First-principles data

We ran HSE06 on Li2TeO4 (P4122) and found that its magnetic moment is 0.00 μB/atom.
When K$_{3}$La(AsO$_{4}$)$_{2}$ (P2$_{1}$, #4) is calculated with r²SCAN, the bulk over shear modulus is 2.00, the longitudinal sound speed is 4.55 km/s, the transverse sound speed is 2.49 km/s, the mean sound speed is 2.78 km/s, the Debye temperature is 329 K and the minimum lattice thermal conductivity is 0.84 W/(m K).
When SrMgPd (P4/nmm) is calculated with r²SCAN, the electrons per atom (filled shells, Pd 4d) is 9.7 and the band centre from the Fermi level (filled shells, Pd 4d) is -2.97 eV.
When Ta$_{6}$W$_{2}$Mo (C2/m, #12) is calculated with r²SCAN, the resistivity times mean free path along worst axis is 10.4 ×10⁻¹⁶ Ω m².